Q: What does r2SCAN+rVV10 give for intermetallic Sr4ZnGa (No. 123)?
A: The site moments (Zn) is -0.05 μB and the site moments (Ga) is 0.09 μB.